First-principles data

| compound | space group | method | result |
|---|---|---|---|
| monoclinic Li<sub>4</sub>TaO<sub>5</sub> | C2/m | r2SCAN+rVV10 | volume of the unit cell (Z = 4) 363.6 Å³ |
| ScYO3 | P63/mmc | PET-OMat-S+D3(BJ) (machine-learned potential) | unit-cell volume 140.4 Å³; number of formula units Z 2; volume per atom 14.04 Å³ |